{"formula": "MgSiAsP", "sg": "Cc", "case": "temperature: 300", "xc": "r²SCAN", "lattice thermal conductivity in its best direction at 300 K by the Boltzmann equation in r2SCAN [W/(m K)]": 20.94, "mean lattice thermal conductivity with one isotope of each element at 300 K by the Boltzmann equation in r2SCAN [W/(m K)]": 18.87, "share of the heat-carrying phonons' scattering that is by four-phonon collisions at 300 K by the Boltzmann equation in r2SCAN [%]": 6.3, "free path beyond which half of the heat is carried at 300 K by the Boltzmann equation in r2SCAN [nm]": 223.4, "lattice thermal conductivity along a at 300 K by the Boltzmann equation in r2SCAN [W/(m K)]": 18.31, "lattice thermal conductivity along b at 300 K by the Boltzmann equation in r2SCAN [W/(m K)]": 17.31}
{"formula": "CdTe2", "sg": "Pbca", "case": "temperature: 300", "xc": "r²SCAN+rVV10", "lattice thermal conductivity in its best direction at 300 K by the Boltzmann equation in r2SCAN [W/(m K)]": 0.53, "mean lattice thermal conductivity with one isotope of each element at 300 K by the Boltzmann equation in r2SCAN [W/(m K)]": 0.51, "share of the heat-carrying phonons' scattering that is by four-phonon collisions at 300 K by the Boltzmann equation in r2SCAN [%]": 15.8, "free path beyond which half of the heat is carried at 300 K by the Boltzmann equation in r2SCAN [nm]": 14.0, "lattice thermal conductivity along a at 300 K by the Boltzmann equation in r2SCAN [W/(m K)]": 0.53, "lattice thermal conductivity along b at 300 K by the Boltzmann equation in r2SCAN [W/(m K)]": 0.51}